DFT results

| Crystal | System | Method | Remark | Binding energy (positive if bound) for Fermi energy at mid-gap [eV] | Binding energy (positive if bound) for neutral defects [eV] |
|---|---|---|---|---|---|
| β-silicon carbide | boron–vacancy defect pair (B$_{C}$–Vac$_{Si}$) | HSE | B_C–v_Si(0) can rearrange into a lower defect; v_Si can rearrange into a lower defect | 1.48 | 1.93 |